DFT results

| Compound | Space group | Case | Theory | Result |
|---|---|---|---|---|
| Yb₄OCl₆ | P6₃mc | - | r2SCAN shifted to the HSE06 gap + spin-orbit coupling | refractive index for 589 nm light polarised normal to the c axis 2.06; index of refraction for c-polarized light (589 nm) 2.10 |
| BiO2 | Pnna | - | DFT (r2SCAN) | Bi–O nearest-neighbor distance 2.09 angstrom |
| Mg₂CdZnO₄ | P4̄m2 | -1% uniaxial strain along [001] | DFT (PBEsol) | E_strain 0.181 meV per atom; applied uniaxial stress (σ > 0 for tension) -0.402 GPa |
| Y6FeNi | P21/m | - | DFT (r2SCAN) | incompressibility 48 GPa |